PBEsol gives fcc Pb a C44 of 19.76 GPa, a ν (Hill average) of 0.380, a vL (polycrystal) of 2.358 km s⁻¹, a speed of sound (shear waves, polycrystal) of 1.039 km s⁻¹ and a θD^el of 112.3 K. In experiments on it, the C44 is 14.9 GPa (single crystal), the Poisson's ratio is 0.45 (298 K), the longitudinal speed of sound is 2160 m/s (293 K), the transverse speed of sound is 0.69 km/s (298 K) and the Debye temperature is 88 K (fcc).